{"formula": "BaTe2", "sg": "I4/mcm", "case": "Br on Te's site", "xc": "r2SCAN+rVV10 with HSE06 band edges", "zero-phonon transition energy for electron capture by the q = 0 defect [eV]": 0.85, "d_FC (electron capture, initial charge state 0) [eV]": 0.37, "mean phonon energy E_ph for capture of an electron by the 0 charge state [meV]": 12, "lower-bound Huang-Rhys factor for capture of an electron by the defect with charge 0": 29.8, "classical electron capture barrier for charge state 0 [eV]": 0.16, "peak emission energy E_em for electron capture at charge 0 (if radiative) [eV]": 0.48}
{"formula": "CdI2-type rhodium ditelluride", "xc": "r2SCAN", "intrinsic resistivity at 300 K [μΩ·cm]": 38.0}
{"formula": "brannerite-type zinc metavanadate", "case": "Li substitutional on Zn, defect formation energy minimized over growth conditions", "xc": "r2SCAN with HSE06 band edges", "formation energy E_f of the defect with charge +3 for a Fermi level at the top of the valence band [eV]": -2.15, "formation energy E_f of the defect with charge +2 for a Fermi level at the top of the valence band [eV]": -0.47, "formation energy E_f of the defect with charge -1 for a Fermi level at the top of the valence band [eV]": 2.55}
{"formula": "MgAgIn intermetallic", "sg": "P-6m2, No. 187", "xc": "r2SCAN", "unscreened free-electron (Drude) plasma energy [eV]": 7.05, "minimum unscreened plasma energy over polarizations [eV]": 6.52, "lowest plasmon frequency [eV]": 10.04, "LSPR quality factor −ε′/ε″ (λ = 633 nm)": 0.65, "solar absorptance at zero transmittance [%]": 23, "daylight transmittance of a 10 nm film [%]": 13}
{"formula": "Ti6Sn7O26 (titanium tin oxide)", "sg": "P-42_1m, No. 113", "xc": "r2SCAN", "enthalpy of formation [eV per atom]": -2.52}
{"formula": "bridgmanite (magnesium metasilicate)", "sg": "Pnma, No. 62", "case": "Mg on the Si site", "xc": "HSE06", "remark": "further charges may be stable", "trap level E_t − E_v (1−/2−) [eV]": 1.13, "trap depth E_c − E_t (1−/2−) [eV]": 6.80}
{"formula": "InPS3", "sg": "Cmc2_1, No. 36", "xc": "rVV10", "remark": "without LO-TO splitting", "highest Γ-point phonon frequency [1/cm]": 410}
{"formula": "Ca4GeN4", "sg": "P2_1/c, No. 14", "case": "Ni substitutional on Ge", "xc": "HSE06", "trap depth E_c − E_t (2+/0) [eV]": 1.50, "trap level E_t − E_v (0/1−) [eV]": 1.27, "trap depth E_c − E_t (0/1−) [eV]": 1.19}
{"formula": "NiPd4Se8 (nickel palladium selenide)", "sg": "R-3m, No. 166", "xc": "r2SCAN", "magnetic moment per atom [μ_B/atom]": 0.03}
{"formula": "CdMn2Br6 (cadmium manganese bromide)", "sg": "P-31m, No. 162", "xc": "r2SCAN+U+rVV10", "m_e* (DOS) [m0]": 0.42, "electron effective density of states (Nc) at 300 K [cm^-3]": 6.9e+18, "E(next same-spin CB) − E(lowest CB) [eV]": 0.47, "hole effective mass m_h* [m0]": 3.5, "hole DOS effective mass [m0]": 7.2, "effective DOS N_v (T = 300 K) [cm^-3]": 4.8e+20}
{"formula": "SrIr5Zn7", "sg": "Imm2", "xc": "r2SCAN", "ħω_p [eV]": 2.61, "root-mean-square Fermi velocity [×10⁵ m/s]": 3.01, "figure of merit ρ_0λ [×10⁻¹⁶ Ω m²]": 25.3, "minimum plasma energy ħω_p [eV]": 1.90, "ω_p,max [eV]": 3.54, "resistivity × MFP along the best axis [×10⁻¹⁶ Ω m²]": 15.9}
{"formula": "Sc3NiSi3 (scandium nickel silicide)", "sg": "C2/m, No. 12", "xc": "r2SCAN", "B_0 [GPa]": 119}
{"formula": "MgB2(10-10) (P6/mmm) on Pd3P2S8(0001) (P-3m1)", "xc": "r2SCAN+rVV10", "remark": "this method failed a lab check: work of separation", "ideal work of separation [J/m²]": 0.86}
{"formula": "MgV2SiO8", "sg": "I-42d", "xc": "r2SCAN+U", "theoretical electronic band gap [eV]": 3.87}
{"formula": "Cu2MgS2", "sg": "P-3m1", "case": "holes", "xc": "HSE06 + SOC", "thermopower at 600 K for a doping level of 1e+18 cm⁻³ [μV K⁻¹]": 665, "thermopower at 600 K for a doping level of 1e+19 cm⁻³ [μV K⁻¹]": 467, "thermopower at 600 K for a doping level of 1e+20 cm⁻³ [μV K⁻¹]": 272, "thermopower at 600 K for a doping level of 1e+21 cm⁻³ [μV K⁻¹]": 120}
{"formula": "Pm-3m NbIr3(100) on I-4 Cu2ZnGeTe4(001)", "xc": "r2SCAN+rVV10", "minimum atom–atom distance between film and substrate [Å]": 2.49, "dipole-induced potential shift at the interface [eV]": 0.43}